Calculated properties

* Y₄N₂Po₃ (C2/m): DFT (r2SCAN) unit-cell volume 487.3 Å³, number of atoms in the cell 18